Calculated properties

| Compound | Space group | Functional | Remark | Result |
|---|---|---|---|---|
| ZnAg2GeTe4 | I-4 | r2SCAN+SOC | The undoped crystal's own electrons and holes change the coefficient by 10 μV/K or more up to 10¹⁹ per cm³ at 600 K and up to 10¹⁹ at 900 K, and the second set's often at heavier doping and lower temperature too. Those values, of which some even have their sign reversed, hang on the gap, and on giving electrons and holes the same relaxation time. r2SCAN usually makes a gap too narrow. HSE06 gives these bands a gap of 0.72 eV | undoped thermopower S at 300 K with relaxation time inversely proportional to the DOS -426 uV/K; undoped thermopower S at 600 K with relaxation time inversely proportional to the DOS -190 uV/K; undoped thermopower S at 900 K with relaxation time inversely proportional to the DOS -106 uV/K |
| Ta2Ni3S8 | Pbam | r2SCAN+SOC | The undoped crystal's own electrons and holes change the coefficient by 10 μV/K or more up to 10¹⁹ per cm³ at 600 K and up to 10²⁰ at 900 K, and the second set's often at heavier doping and lower temperature too. Those values, of which some even have their sign reversed, hang on the gap, and on giving electrons and holes the same relaxation time. r2SCAN usually makes a gap too narrow | undoped thermopower S at 600 K with relaxation time inversely proportional to the DOS -560 uV/K; undoped thermopower S at 900 K with relaxation time inversely proportional to the DOS -399 uV/K |
| IrBaP | P2_13 | HSE06+SOC | - | undoped thermopower S at 300 K with relaxation time inversely proportional to the DOS -11 uV/K; undoped thermopower S at 600 K with relaxation time inversely proportional to the DOS -22 uV/K; undoped thermopower S at 900 K with relaxation time inversely proportional to the DOS -35 uV/K |
| 3C-gallium(III) phosphide | - | r2SCAN+SOC | - | undoped thermopower S at 900 K with relaxation time inversely proportional to the DOS -31 uV/K |
| MgGeAs2 (magnesium germanium diarsenide) | I-42d | r2SCAN+SOC | - | undoped thermopower S at 600 K with relaxation time inversely proportional to the DOS -937 uV/K; undoped thermopower S at 900 K with relaxation time inversely proportional to the DOS -605 uV/K |
| ZrTe5 | Cmcm | HSE06+SOC | - | undoped thermopower S at 300 K with relaxation time inversely proportional to the DOS 56 uV/K; undoped thermopower S at 900 K with relaxation time inversely proportional to the DOS 47 uV/K |
| Sn2Zn2SbAs3 | C2 | HSE06+SOC | - | undoped thermopower S at 300 K with relaxation time inversely proportional to the DOS -780 uV/K; undoped thermopower S at 600 K with relaxation time inversely proportional to the DOS -388 uV/K; undoped thermopower S at 900 K with relaxation time inversely proportional to the DOS -255 uV/K |
| ordered HgSe0.25S0.75 | Pmn2_1 | r2SCAN+SOC | The undoped crystal's own electrons and holes change the coefficient by 10 μV/K or more up to 10¹⁹ per cm³ at 300 K, up to 10²⁰ at 600 K and up to 10²⁰ at 900 K, and the second set's often at heavier doping and lower temperature too. Those values, of which some even have their sign reversed, hang on the overlap, and on giving electrons and holes the same relaxation time. r2SCAN can close a real gap | undoped thermopower S at 300 K with relaxation time inversely proportional to the DOS -42 uV/K; undoped thermopower S at 600 K with relaxation time inversely proportional to the DOS -34 uV/K; undoped thermopower S at 900 K with relaxation time inversely proportional to the DOS -32 uV/K |
| MoAl2Sr3O9 | P-3m1 | r2SCAN+SOC | - | undoped thermopower S at 900 K with relaxation time inversely proportional to the DOS 192 uV/K |
| GaCu2BSe4 | I-4 | r2SCAN+SOC | - | undoped thermopower S at 900 K with relaxation time inversely proportional to the DOS -678 uV/K |
| Tl4O3 | P2_1/m | HSE06+SOC | - | undoped thermopower S at 600 K with relaxation time inversely proportional to the DOS -942 uV/K; undoped thermopower S at 900 K with relaxation time inversely proportional to the DOS -658 uV/K |
| BiIn3S4 | Cc | HSE06+SOC | - | undoped thermopower S at 600 K with relaxation time inversely proportional to the DOS -889 uV/K; undoped thermopower S at 900 K with relaxation time inversely proportional to the DOS -590 uV/K |
| Ta2MgN4 | Cmcm | r2SCAN+SOC | The undoped crystal's own electrons and holes change the coefficient by 10 μV/K or more up to 10¹⁸ per cm³ at 900 K, and the second set's often at heavier doping and lower temperature too. Those values hang on the gap, and on giving electrons and holes the same relaxation time. r2SCAN usually makes a gap too narrow. HSE06 gives these bands a gap of 1.29 eV | undoped thermopower S at 600 K with relaxation time inversely proportional to the DOS 320 uV/K; undoped thermopower S at 900 K with relaxation time inversely proportional to the DOS 87 uV/K |
| AgO (silver monoxide) | I4_1/a | r2SCAN+SOC | The undoped crystal's own electrons and holes change the coefficient by 10 μV/K or more up to 10¹⁹ per cm³ at 300 K, up to 10²⁰ at 600 K and up to 10²¹ at 900 K, and the second set's often at heavier doping and lower temperature too. Those values, of which some even have their sign reversed, hang on the gap, and on giving electrons and holes the same relaxation time. r2SCAN usually makes a gap too narrow. HSE06 gives these bands a gap of 0.89 eV | undoped thermopower S at 300 K with relaxation time inversely proportional to the DOS -9 uV/K; undoped thermopower S at 600 K with relaxation time inversely proportional to the DOS -48 uV/K; undoped thermopower S at 900 K with relaxation time inversely proportional to the DOS -43 uV/K |
| Sr2SnTe3 | Immm | HSE06+SOC | - | undoped thermopower S at 900 K with relaxation time inversely proportional to the DOS -733 uV/K |
| Sn2Zr3S8 | C2/m | HSE06+SOC | - | undoped thermopower S at 600 K with relaxation time inversely proportional to the DOS -117 uV/K; undoped thermopower S at 900 K with relaxation time inversely proportional to the DOS 24 uV/K |
| SnCuTm | P6_3/mmc | r2SCAN+SOC | The undoped crystal's own electrons and holes change the coefficient by 10 μV/K or more up to 10²¹ per cm³ at 300 K, up to 10²¹ at 600 K and up to 10²¹ at 900 K, and the second set's often at heavier doping and lower temperature too. Those values, of which some even have their sign reversed, hang on the overlap, and on giving electrons and holes the same relaxation time. r2SCAN can close a real gap. In the DFT code and without spin-orbit coupling, HSE06 gives these bands no gap | undoped thermopower S at 300 K with relaxation time inversely proportional to the DOS 5 uV/K; undoped thermopower S at 600 K with relaxation time inversely proportional to the DOS 8 uV/K; undoped thermopower S at 900 K with relaxation time inversely proportional to the DOS 9 uV/K |
| In2MgCu2S5 | Cm | r2SCAN+SOC | The undoped crystal's own electrons and holes change the coefficient by 10 μV/K or more up to 10¹⁹ per cm³ at 600 K and up to 10¹⁹ at 900 K, and the second set's often at heavier doping and lower temperature too. Those values, of which some even have their sign reversed, hang on the gap, and on giving electrons and holes the same relaxation time. r2SCAN usually makes a gap too narrow | undoped thermopower S at 300 K with relaxation time inversely proportional to the DOS -658 uV/K; undoped thermopower S at 600 K with relaxation time inversely proportional to the DOS -326 uV/K; undoped thermopower S at 900 K with relaxation time inversely proportional to the DOS -219 uV/K |
| Y2LaN3 | C2/m | r2SCAN+SOC | The undoped crystal's own electrons and holes change the coefficient by 10 μV/K or more up to 10¹⁸ per cm³ at 600 K and up to 10¹⁹ at 900 K, and the second set's often at heavier doping and lower temperature too. Those values, of which some even have their sign reversed, hang on the gap, and on giving electrons and holes the same relaxation time. r2SCAN usually makes a gap too narrow. HSE06 gives these bands a gap of 1.04 eV | undoped thermopower S at 300 K with relaxation time inversely proportional to the DOS -918 uV/K; undoped thermopower S at 600 K with relaxation time inversely proportional to the DOS -513 uV/K; undoped thermopower S at 900 K with relaxation time inversely proportional to the DOS -364 uV/K |
| SnZnSbP | Cc | HSE06+SOC | - | undoped thermopower S at 600 K with relaxation time inversely proportional to the DOS -446 uV/K; undoped thermopower S at 900 K with relaxation time inversely proportional to the DOS -218 uV/K |
| MgBa2AsP | Cmc2_1 | r2SCAN+SOC | The undoped crystal's own electrons and holes change the coefficient by 10 μV/K or more up to 10¹⁸ per cm³ at 900 K, and the second set's often at heavier doping and lower temperature too. Those values hang on the gap, and on giving electrons and holes the same relaxation time. r2SCAN usually makes a gap too narrow. HSE06 gives these bands a gap of 1.37 eV | undoped thermopower S at 600 K with relaxation time inversely proportional to the DOS -590 uV/K; undoped thermopower S at 900 K with relaxation time inversely proportional to the DOS -455 uV/K |
| AuCoS2 | P6_3/mmc | HSE06+SOC | - | undoped thermopower S at 600 K with relaxation time inversely proportional to the DOS 774 uV/K; undoped thermopower S at 900 K with relaxation time inversely proportional to the DOS 511 uV/K |
| In2CdSiAs4 | I-42m | HSE06+SOC | - | undoped thermopower S at 600 K with relaxation time inversely proportional to the DOS -773 uV/K; undoped thermopower S at 900 K with relaxation time inversely proportional to the DOS -500 uV/K |
| Cu2CdIn2Se5 | Cm | r2SCAN+SOC | The undoped crystal's own electrons and holes change the coefficient by 10 μV/K or more up to 10¹⁹ per cm³ at 300 K, up to 10²⁰ at 600 K and up to 10²⁰ at 900 K, and the second set's often at heavier doping and lower temperature too. Those values, of which some even have their sign reversed, hang on the gap, and on giving electrons and holes the same relaxation time. r2SCAN can close a real gap. HSE06 gives these bands a gap of 0.58 eV | undoped thermopower S at 300 K with relaxation time inversely proportional to the DOS -47 uV/K; undoped thermopower S at 600 K with relaxation time inversely proportional to the DOS -38 uV/K; undoped thermopower S at 900 K with relaxation time inversely proportional to the DOS -36 uV/K |